Simulation summary

1. ScAlIr2 (space group P4/mmm): PBEsol shear sound speed (polycrystalline) 2.779 km s⁻¹, Θ_D (elastic) 376.9 K
2. NaLiMnI3Br (space group P1): PET-OMat-S (machine-learned potential) shear sound speed (polycrystalline) 0.853 km s⁻¹, Θ_D (elastic) 83.09 K
3. Cd2HgZnSe4 (space group Imm2): Stillinger-Weber (force field) shear sound speed (polycrystalline) 2.102 km s⁻¹, Θ_D (elastic) 234.1 K
4. Sr2PdCoSi2 (space group P-4m2): PBEsol shear sound speed (polycrystalline) 2.147 km s⁻¹, Θ_D (elastic) 247.7 K
5. RhCo (space group P4mm): PBEsol shear sound speed (polycrystalline) 3.481 km s⁻¹, Θ_D (elastic) 502.4 K
6. Zn3CdS2Se2 (space group Cm): Stillinger-Weber (force field) shear sound speed (polycrystalline) 2.676 km s⁻¹, Θ_D (elastic) 314.7 K
7. Al5Sb3Te3 (space group Pmm2): PBEsol shear sound speed (polycrystalline) 2.139 km s⁻¹, Θ_D (elastic) 227.1 K
8. Tl4H4TeSe3 (space group P1): SevenNet-l3i5+D3(BJ) (machine-learned potential) (remark: doubtful) shear sound speed (polycrystalline) 0.911 km s⁻¹, Θ_D (elastic) 103.3 K
9. RbKPdBr2Cl2 (space group P2/m): PET-MAD-S 1.6 (machine-learned potential) shear sound speed (polycrystalline) 1.512 km s⁻¹, Θ_D (elastic) 156.2 K
10. La2HfZrO7 (space group Cm): PBEsol shear sound speed (polycrystalline) 2.062 km s⁻¹, Θ_D (elastic) 265.8 K
11. Rb2Li2TeSe (space group Imma): PET-OMat-S (machine-learned potential) shear sound speed (polycrystalline) 1.795 km s⁻¹, Θ_D (elastic) 190.0 K
12. CuHg2BSe2S2 (space group Pmn2_1): r2SCAN shear sound speed (polycrystalline) 1.936 km s⁻¹, Θ_D (elastic) 234.6 K